Simulation summary

Q: What does r²SCAN+U give for K2Mn3(HPO3)4 in R-3m (at 300 K)?
A: The phonon frequency at which cumulative κ_lat reaches 50% of the total is 65 1/cm and the phonon frequency at which cumulative κ_lat reaches 90% of the total is 156 1/cm.

Q: What does r²SCAN+U shifted to the HSE06 gap give for Mn4Sr3BaO12 in P-6m2, #187?
A: The refractive index extrapolated to infinite wavelength is 2.30, the electronic dielectric constant is 5.27, the 589 nm refractive index is 2.42, the optical anisotropy Δn in the long-wavelength limit is 0.134, the double refraction for 589 nm light is 0.164 and the V_d is 14.

Q: What does r2SCAN give for Y2TmRb3O6 in C2/m, #12?
A: The Bader partial charge averaged over Rb sites is 0.81 e, the Bader partial charge averaged over Tm sites is 2.14 e, the Bader partial charge averaged over Y sites is 2.17 e and the Bader partial charge averaged over O sites is -1.48 e.

Task: estimate the r²SCAN with HSE06 band edges result for Mn on Mo's site in BaMo3O10 in P21/c (site 4e at 0.35 0.63 0.41) (remark: further charges may be stable).
Answer: zero-phonon transition energy for electron capture by the q = +1 defect 1.98 eV, Franck–Condon relaxation energy on electron trapping by the +1 charge state 0.87 eV, average vibrational quantum for electron capture by a centre of charge +1 75 meV, HR factor S, lower limit (e⁻ capture, charge state +1) 11.6 and PL peak position for radiative electron capture by the +1 charge state 1.11 eV

Q: What does r2SCAN give for V2Ti in P6_3/mmc, #194?
A: The D(E_F) is 1.42 per eV per atom.

Q: What does r²SCAN+rVV10 give for amorphous Si–Ca–La–O (20.5 at.% Si, 10.2 at.% Ca, 7.2 at.% La and 62 at.% O) (remark: a learned potential made the glass)?
A: The mass density is 3.56 g/cm3.

Task: estimate the r2SCAN result for Ga2ScY in Amm2, #38.
Answer: enthalpy of formation -0.70 eV per atom

Q: What does r²SCAN+rVV10 give for amorphous Al–Si–O–N (20.2 at.% Al, 20.2 at.% Si, 36.9 at.% O and 22.6 at.% N) (remark: a learned potential made the glass)?
A: The glass-limit thermal conductivity at 300 K from Cahill's formula is 1.4 W/(m K), the κ_min (Cahill-Pohl, high-T limit) is 2.0 W/(m K), the compressional wave velocity is 8.47 km/s and the v_T is 4.74 km/s.

Task: estimate the PBEsol result for W2B3 in Imm2, #44.
Answer: volume 9.6 Å3/atom

Q: What does r2SCAN give for Cs2GeO2S in C2/m, #12?
A: The r²SCAN energy gap without spin-orbit interaction is 3.69 eV.

Task: estimate the LDA result for Zn2HgCdS4 in R3m, #160.
Answer: wavenumber of the lowest-lying optical phonon at the Brillouin zone centre (negative if imaginary) 28.10 1/cm

Q: What does r2SCAN give for NbCa2O3N in Cmc2_1, #36?
A: The bulk modulus is 113 GPa.

Task: estimate the r2SCAN result for SrYF5 in C2/c.
Answer: electron effective mass m_n* (density of states) 1.2 m0, effective density of states in the conduction band at 300 K 3.1e+19 cm⁻³, CB1–CB2 separation 0.25 eV, hole mass 4.3 m0, density-of-states mass m_d* for holes 3.9 m0 and effective valence band density of states (300 K) 2e+20 cm⁻³

Task: estimate the r²SCAN+rVV10 result for CdMgCs4Ge2 in C2/m, #12 (remark: doubtful: it includes the strain energy of another functional's geometry).
Answer: enthalpy of formation -0.20 eV per atom

Task: estimate the r2SCAN result for NiPt2Au9 in C2/m (+1.5% biaxial strain in the (001) plane).
Answer: longest center-to-vertex distance in the Ni coordination polyhedron 2.908 angstrom and (001) out-of-plane strain -1.983 %

Task: estimate the PET-OMAD-S (machine-learned potential) result for GaAl2AsP2 in I-4m2, #119.
Answer: highest zone-center phonon frequency of the computed cell 430.3 1/cm

Task: estimate the r2SCAN result for SrPtGe3 in I4mm.
Answer: plasma energy 4.74 eV, √⟨v_F²⟩ 7.75 ×10⁵ m/s, bulk resistivity × electron mean free path 17.9 ×10⁻¹⁶ Ω m², minimum plasma energy ħω_p 4.18 eV, maximum plasma frequency 5.00 eV and best-axis ρλ 16.8 ×10⁻¹⁶ Ω m²

Q: What does r²SCAN+rVV10 with HSE06 band edges give for Bi2Se3(0001) with a Li2Se(111) overlayer?
A: The barrier height for holes going from Li2Se to Bi2Se3 is 0.77 eV.

Task: estimate the PET-OMAD-S (machine-learned potential) result for Pt3Cu4 in C2/m.
Answer: Voigt–Reuss–Hill shear modulus 58.26 GPa, modulus of elasticity (Hill average) 158.7 GPa, Poisson's ratio (Hill) 0.362, v_L (polycrystal) 4.191 km/s, polycrystalline shear wave velocity 1.952 km/s and Debye temperature Θ_D from the average sound velocity 278.1 K

Task: estimate the r²SCAN+rVV10 result for BiSnAg in I4mm, #107.
Answer: ρ 9.696 g/cm3 and average nearest-neighbor distance 3.047 angstrom

Task: estimate the LDA result for HfRh2Cu in P4/mmm.
Answer: enthalpy of formation -0.68 eV per atom

Task: estimate the r2SCAN result for Rh2Mg3Ba in P6/mmm, #191.
Answer: absorptive part of the interband relative permittivity at 3 eV 10 and absorptive part of the interband relative permittivity at 5 eV 2.8

Q: What does r2SCAN give for Sc5Si3 in P6_3/mcm, #193?
A: The resistivity ρ_a at T = 300 K is 87 μΩ-cm and the electrical resistivity along the c axis at 300 K is 110 μΩ-cm.
In experiments on it, the resistivity is 143 μΩ cm (293 K).

Q: What does r²SCAN+rVV10 give for C10H16O5 in P-1, #2?
A: The energy spacing of the two uppermost valence bands is 0.08 eV.

Task: estimate the r²SCAN+rVV10 result for Sn3TiO5 in P2_1/c, #14.
Answer: energy relative to the most stable decomposition products 50 meV/atom

Task: estimate the a learned potential result for amorphous Si93Ti7 oxynitride with 28% N.
Answer: mass density 2.559 g/cm3, atom density 75.035 atoms/nm³ and average cation coordination number 4.030

Q: What does r²SCAN+rVV10 give for BaAs2 in Pc, #7?
A: The number of electrons in occupied 5p states per Ba atom is 6.0, the occupied Ba 5p band center relative to the valence band maximum is -13.56 eV, the number of electrons in occupied 4s states per As atom is 1.7, the occupied As 4s band center relative to the valence band maximum is -10.51 eV, the number of electrons in occupied 4p states per As atom is 3.9 and the occupied As 4p band center relative to the valence band maximum is -2.64 eV.

Task: estimate the r2SCAN result for Cu2Na2TeO6 in C2/m, #12.
Answer: modulus of rigidity 46.6 GPa, Young's modulus (Y) 116 GPa, Poisson's ratio 0.25, ρ 4.88 g/cm3, hydrostatic bulk modulus 68.9 GPa and universal anisotropy 1.2

Q: What does r2SCAN give for Sn6MgBa2 in P-3m1, #164?
A: The D(E_F) is 0.40 per eV per atom.

Task: estimate the r²SCAN+rVV10 result for HfMnSi2Se6 in R3, #146 (temperature: 300) (remark: without scattering by spins).
Answer: largest principal value of the r2SCAN BTE lattice thermal conductivity tensor at 300 K 3.96 W/(m K), isotropic average of the lattice thermal conductivity tensor at 300 K without isotopic disorder (phonon Boltzmann equation, r2SCAN meta-GGA) 3.06 W/(m K), a-axis lattice thermal conductivity at 300 K (r2SCAN, phonon BTE) 3.96 W/(m K), component of the lattice thermal conductivity tensor along b at 300 K (DFT-r2SCAN, BTE) 3.96 W/(m K) and lattice contribution to the c-axis thermal conductivity at 300 K from Boltzmann transport theory at the r2SCAN level 1.16 W/(m K)

Q: What does a learned potential, quasi-harmonic to first order, on a structure that the potential relaxed and DFT didn't give for HfSi2O6 in C2/c?
A: The average linear thermal expansion coefficient at 300 K (machine-learning potential) is 0.4 ppm/K, the mean α_L (ML potential, 300–1000 K) is 1.5 ppm/K, the Grüneisen parameter γ at 300 K (MLIP) is 0.060 and the thermal pressure coefficient αK_T at 300 K (MLIP) is 0.13 MPa/K.

Task: estimate the r²SCAN+DMFT at 600 K with a fixed double counting, paramagnetic result for AlFe4NbTa2 in P4/mmm, #123 (double counting: fixed, bands: r2scan, kelvin: 600).
Answer: E_g (DMFT, paramagnetic) 0.0 eV and largest dynamically screened local magnetic moment along a single axis in the paramagnetic phase (DMFT) 0.50 μB